formula; symmetry; method; remark; result
Bi4In2S9 (bismuth indium sulfide); P-3c1, no. 165; r²SCAN with spin–orbit coupling; The undoped crystal's own electrons and holes change the coefficient by 10 μV/K or more up to 10¹⁸ per cm³ at 600 K and up to 10¹⁹ at 900 K, and the second set's often at heavier doping and lower temperature too. Those values hang on the gap, and on giving electrons and holes the same relaxation time. r2SCAN usually makes a gap too narrow. HSE06 gives these bands a gap of 0.86 eV; "undoped Seebeck coefficient (a, 300 K) -647 μV/K; undoped Seebeck coefficient (a, 600 K) -330 μV/K; undoped Seebeck coefficient (a, 900 K) -224 μV/K"
intermetallic BaZnPb; P6_3/mmc, no. 194; r²SCAN with spin–orbit coupling; The undoped crystal's own electrons and holes change the coefficient by 10 μV/K or more up to 10²⁰ per cm³ at 300 K, up to 10²⁰ at 600 K and up to 10²¹ at 900 K, and the second set's often at heavier doping and lower temperature too. Those values, of which some even have their sign reversed, hang on the overlap, and on giving electrons and holes the same relaxation time. r2SCAN can close a real gap; "undoped Seebeck coefficient (a, 300 K) -30 μV/K; undoped Seebeck coefficient (a, 600 K) -46 μV/K; undoped Seebeck coefficient (a, 900 K) -51 μV/K; undoped Seebeck coefficient (c, 300 K) -28 μV/K; undoped Seebeck coefficient (c, 600 K) -49 μV/K; undoped Seebeck coefficient (c, 900 K) -64 μV/K"
Sc2GeSe4; Fd-3m; r²SCAN with spin–orbit coupling; The undoped crystal's own electrons and holes change the coefficient by 10 μV/K or more up to 10¹⁸ per cm³ at 600 K and up to 10¹⁹ at 900 K, and the second set's often at heavier doping and lower temperature too. Those values hang on the gap, and on giving electrons and holes the same relaxation time. r2SCAN usually makes a gap too narrow. HSE06 gives these bands a gap of 1.19 eV; "undoped Seebeck coefficient (600 K) 145 μV/K; undoped Seebeck coefficient (900 K) 146 μV/K"
AsOYZn; P4/nmm, no. 129; r²SCAN with spin–orbit coupling; -; "undoped Seebeck coefficient (a, 900 K) 269 μV/K; undoped Seebeck coefficient (c, 900 K) -565 μV/K"
chalcopyrite AgGaS2; I-42d; r²SCAN with spin–orbit coupling; -; undoped Seebeck coefficient (900 K) -690 μV/K
Hf2S3Se3; Pm, no. 6; HSE06 with spin–orbit coupling; -; "undoped Seebeck coefficient (best conducting, 600 K) 430 μV/K; undoped Seebeck coefficient (best conducting, 900 K) 303 μV/K; undoped Seebeck coefficient (second, 600 K) -779 μV/K; undoped Seebeck coefficient (second, 900 K) -637 μV/K; undoped Seebeck coefficient (third, 600 K) 125 μV/K; undoped Seebeck coefficient (third, 900 K) 164 μV/K"
CdCu2S2Se2Sn; C2, no. 5; r²SCAN with spin–orbit coupling; The undoped crystal's own electrons and holes change the coefficient by 10 μV/K or more up to 10¹⁹ per cm³ at 300 K, up to 10²⁰ at 600 K and up to 10²⁰ at 900 K, and the second set's often at heavier doping and lower temperature too. Those values, of which some even have their sign reversed, hang on the gap, and on giving electrons and holes the same relaxation time. r2SCAN usually makes a gap too narrow. HSE06 gives these bands a gap of 0.83 eV; "undoped Seebeck coefficient (best conducting, 300 K) -159 μV/K; undoped Seebeck coefficient (best conducting, 600 K) -96 μV/K; undoped Seebeck coefficient (best conducting, 900 K) -81 μV/K; undoped Seebeck coefficient (second, 300 K) -146 μV/K; undoped Seebeck coefficient (second, 600 K) -74 μV/K; undoped Seebeck coefficient (second, 900 K) -51 μV/K"
HgBeTe2 (mercury beryllium telluride); I-42d, no. 122; r²SCAN with spin–orbit coupling; -; "undoped Seebeck coefficient (600 K) -176 μV/K; undoped Seebeck coefficient (900 K) -139 μV/K"